First-principles data

When Se$_4$Te$_2$TiW$_2$ [P3m1, No. 156] is calculated with rVV10, the volume of the conventional unit cell is 214.6 Å³ and the number of atoms in the cell is 9.
When Ca5Pt2ICl [I4/mcm] is calculated with DFT-r2SCAN, the volume of the conventional unit cell (Z = 4) is 1022 Å³.
We ran DFT-PBE on GeTe$_2$Zn [R$\bar{3}$m, No. 166] and found that its volume of the conventional unit cell (hexagonal axes, Z = 3) is 305.3 Å³.
When TaNb$_3$Pt$_8$ intermetallic [Immm, No. 71] is calculated with DFT-HSE06, the volume of the conventional unit cell is 385.2 Å³ and the number of formula units Z is 2.
We ran DFT-r2SCAN on Si2GeSn [P3m1] and found that its volume of the conventional unit cell is 96.26 Å³ and its number of atoms in the cell is 4.
We ran DFT-r2SCAN on copper zirconium phosphide (CuZrP$_2$) [P4/nmm, No. 129] and found that its volume of the conventional unit cell (Z = 2) is 120.6 Å³.
When AlGa$_5$N$_5$P [P1, No. 1] is calculated with DFT-PBEsol, the volume of the conventional unit cell (Z = 1) is 149.8 Å³ and the volume per atom is 12.48 Å³.
When magnesium nickel arsenide (MgNi$_5$As$_4$) [Cmc2$_1$, No. 36] is calculated with r²SCAN+rVV10, the volume of the conventional unit cell is 1136 Å³ and the number of formula units Z is 8.
We ran DFT-r2SCAN on Ti$_4$Cu intermetallic [I4/m, No. 87] and found that its volume of the conventional unit cell (10 atoms) is 159.9 Å³.
When ScGa4BN6 [P3m1] is calculated with MACE-MPA-0 (machine-learned potential), the volume of the conventional unit cell (Z = 1) is 134.0 Å³.
We ran DFT-r2SCAN on Ba$_4$ZnCd intermetallic [P2/m, No. 10] and found that its volume of the conventional unit cell (6 atoms) is 273.0 Å³.
We ran DFT (LDA) on CuAlTi2O6 [R3] and found that its volume of the conventional unit cell (hexagonal axes) is 284.2 Å³ and its number of atoms in the cell is 30.
When O$_6$TeW [R$\bar{3}$, No. 148] is calculated with DFT-r2SCAN, the volume of the conventional unit cell (hexagonal axes) is 290.6 Å³, the number of formula units Z is 3 and the volume per atom is 12.11 Å³.
When BBaBiO$_4$ [Pnma, No. 62] is calculated with DFT-r2SCAN, the volume of the conventional unit cell is 432.9 Å³ and the number of formula units Z is 4.
We ran PET-OMat-S (machine-learned potential) on CaPd2P2 [I4/mmm] and found that its volume of the conventional unit cell is 169.8 Å³ and its number of atoms in the cell is 10.
When Y2TeSe [R3m] is calculated with BEEF-vdW, the volume of the conventional unit cell (hexagonal axes) is 322.1 Å³ and the number of formula units Z is 3.
When Ag (elemental silver) is calculated with WC, the volume of the conventional unit cell (4 atoms) is 67.05 Å³ and the volume per atom is 16.76 Å³.
When Co$_2$Pd$_2$Ag$_5$Sn$_3$ intermetallic [P3m1, No. 156] is calculated with DFT-PBEsol, the volume of the conventional unit cell is 197.5 Å³ and the number of atoms in the cell is 12.
When Ti$_3$VRh$_2$Pt$_2$ intermetallic [Fmmm, No. 69] is calculated with DFT-PBEsol (remark: not the ground state; doubtful), the volume of the conventional unit cell is 460.2 Å³ and the number of atoms in the cell is 32.
We ran DFT-r2SCAN on Fe$_3$NiRh$_{12}$ intermetallic [P4/mmm, No. 123] and found that its volume of the conventional unit cell is 214.2 Å³, its number of formula units Z is 1 and its volume per atom is 13.39 Å³.
We ran HSEsol on antifluorite dirubidium oxide [Fm$\bar{3}$m, No. 225] and found that its volume of the conventional unit cell is 293.8 Å³ and its number of formula units Z is 4.
When In3NP2 [P3m1] is calculated with DFT-r2SCAN, the volume of the conventional unit cell (Z = 1) is 133.1 Å³.
We ran DFT-r2SCAN on Zr$_2$TiPd$_2$In$_3$ intermetallic [Amm2, No. 38] and found that its volume of the conventional unit cell is 315.2 Å³ and its number of atoms in the cell is 16.
When BiSeCl [Pnma] is calculated with HSE06+D3, the volume of the conventional unit cell is 317.3 Å³, the number of atoms in the cell is 12 and the volume per atom is 26.44 Å³.
When Hf4AuZn [Cmmm] is calculated with GAM, the volume of the conventional unit cell (Z = 2) is 246.3 Å³.
We ran PET-MAD-S 1.6 (machine-learned potential) on Cd$_4$S$_3$Te [Cm, No. 8] and found that its volume of the conventional unit cell is 440.7 Å³, its number of atoms in the cell is 16 and its volume per atom is 27.54 Å³.
We ran DFT-r2SCAN on yttrium cobalt phosphide (YCoP) [I4$_1$md, No. 109] and found that its volume of the conventional unit cell (12 atoms) is 200.9 Å³ and its volume per atom is 16.74 Å³.
We ran DFT-PBE on Li$_2$WO$_4$ (lithium tungsten oxide) [Fd$\bar{3}$m, No. 227] and found that its volume of the conventional unit cell (56 atoms) is 622.9 Å³ and its volume per atom is 11.12 Å³.
When rubidium platinum carbide (Rb$_2$PtC$_2$) [P$\bar{3}$m1, No. 164] is calculated with DFT-PBE, the volume of the conventional unit cell is 135.9 Å³, the number of formula units Z is 1 and the volume per atom is 27.19 Å³.
We ran DFT-PBE on AsIn$_5$Sb$_4$ [Imm2, No. 44] and found that its volume of the conventional unit cell is 701.3 Å³ and its number of formula units Z is 2.
We ran DFT-r2SCAN on SrPd2F11 [I4/mcm] and found that its volume of the conventional unit cell (Z = 4) is 847.8 Å³.
When Nd2PdO4 [I4/mmm] is calculated with DFT-r2SCAN, the volume of the conventional unit cell (Z = 2) is 198.5 Å³.